Simulation summary

Hf2Co2Ag (space group P4/mbm) by DFT (r2SCAN) -> E_hull 159 meV atom⁻¹, cohesive energy 5.18 eV per atom, electronic DOS g(E_F) 0.67 per eV per atom, band-structure Sommerfeld coefficient γ_band 7.90 mJ/(mol K²), calculated density 11.93 g/cc, formation enthalpy with spin-orbit coupling -0.178 eV per atom
monoclinic GdYRu2Si4 (space group Pm, no. 6) by DFT (r2SCAN) -> E_hull 0.0 meV atom⁻¹, cohesive energy 5.81 eV per atom, electronic DOS g(E_F) 0.38 per eV per atom, band-structure Sommerfeld coefficient γ_band 7.20 mJ/(mol K²), calculated density 6.56 g/cc
tetragonal EuIrSiN (space group P4/nmm, no. 129) by DFT (r2SCAN) -> E_hull 0.0 meV atom⁻¹, cohesive energy 5.94 eV per atom, electronic DOS g(E_F) 0.64 per eV per atom, band-structure Sommerfeld coefficient γ_band 6.04 mJ/(mol K²), calculated density 9.91 g/cc, formation enthalpy with spin-orbit coupling -1.248 eV per atom
HfZrCoNi (space group Amm2), -2% biaxial strain in the (001) plane by PBEsol+DMFT -> γ 8.120 mJ/(mol K²)
trigonal ScTiSbO6 (space group P-31c, no. 163) by DFT (r2SCAN) -> constant-volume heat capacity (Cv, 50 K) 16.2 J/(mol K), constant-volume heat capacity (Cv, 100 K) 54.0 J/(mol K), constant-volume heat capacity (Cv, 200 K) 125.1 J/(mol K), constant-volume heat capacity (Cv, 298 K) 164.7 J/(mol K), constant-volume heat capacity (Cv, 600 K) 206.1 J/(mol K), constant-volume heat capacity (Cv, 1000 K) 217.8 J/(mol K)
orthorhombic MnIrO4 (space group Pnc2, no. 30) by r2SCAN+U -> E_hull 59 meV atom⁻¹, electronic DOS g(E_F) 0.19 per eV per atom, band-structure Sommerfeld coefficient γ_band 2.76 mJ/(mol K²), calculated density 8.63 g/cc, formation enthalpy with spin-orbit coupling -1.398 eV per atom
ScMoB2 (space group Pmc21) by DFT (r2SCAN) -> E_hull 62 meV atom⁻¹, cohesive energy 6.13 eV per atom, electronic DOS g(E_F) 0.35 per eV per atom, band-structure Sommerfeld coefficient γ_band 3.28 mJ/(mol K²), calculated density 5.89 g/cc
tetragonal WMoGe2Si2(1 1 0) (space group P4/mmm, no. 123), thickness t = 6.9 Å by PBEsol+DMFT -> γ 11.268 mJ/(mol K²)
orthorhombic Sr6Ga2Al (space group Immm, no. 71) by DFT (r2SCAN) -> E_hull 48 meV atom⁻¹, cohesive energy 2.47 eV per atom, electronic DOS g(E_F) 0.73 per eV per atom, band-structure Sommerfeld coefficient γ_band 15.48 mJ/(mol K²), calculated density 3.35 g/cc
monoclinic Ba6Pd2TlBr3 (space group C2/m, no. 12) by r2SCAN+rVV10 -> E_hull 52 meV atom⁻¹, cohesive energy 3.64 eV per atom, electronic DOS g(E_F) 0.48 per eV per atom, band-structure Sommerfeld coefficient γ_band 13.6 mJ/(mol K²), calculated density 5.37 g/cc, formation enthalpy with spin-orbit coupling -1.230 eV per atom
tetragonal B2AsSb (space group P-4m2, no. 115) by PET-OMAD-S (machine-learned potential) -> lowest zone-centre optic mode frequency (negative when imaginary) 145.8 1/cm, average linear CTE at 300 K 4.276 ppm/°C, CTE perpendicular to c at 300 K 5.264 ppm/°C, linear expansion coefficient α_∥c at 300 K 2.300 ppm/°C, mean Gruneisen parameter ⟨γ⟩ (300 K) 0.757, molar heat capacity at constant pressure and 300 K 73.24 J/(mol K)
tetragonal VCr2 (space group I4/mmm, no. 139) by DFT (PBEsol) -> third-law entropy at 298.15 K 65.76 J/(mol K)
trigonal BaEuCu2Sb2 (space group P-3m1, no. 164) by r2SCAN+rVV10 -> E_hull 0.0 meV atom⁻¹, cohesive energy 3.92 eV per atom, electronic DOS g(E_F) 0.18 per eV per atom, band-structure Sommerfeld coefficient γ_band 2.52 mJ/(mol K²), calculated density 6.94 g/cc, formation enthalpy with spin-orbit coupling -0.841 eV per atom
orthorhombic CaY5Ag6 (space group Cmmm, no. 65) by DFT (r2SCAN) -> E_hull 5 meV atom⁻¹, cohesive energy 3.64 eV per atom, electronic DOS g(E_F) 0.60 per eV per atom, band-structure Sommerfeld coefficient γ_band 17.0 mJ/(mol K²), calculated density 6.54 g/cc
tetragonal BaCaIr2Si2 (space group P4mm, no. 99) by r2SCAN+rVV10 -> E_hull 30 meV atom⁻¹, cohesive energy 5.69 eV per atom, electronic DOS g(E_F) 0.46 per eV per atom, band-structure Sommerfeld coefficient γ_band 6.54 mJ/(mol K²), calculated density 7.28 g/cc, formation enthalpy with spin-orbit coupling -0.798 eV per atom
B20 manganese monosilicide (MnSi) by r2SCAN, quasi-harmonic to first order, at constant pressure, with the electrons' part, if any -> r2SCAN-calculated heat capacity Cp at 300 K 44.2 J/(mol K) [measured: heat capacity 45.9 J/(mol K) (B20, 298.15 K)]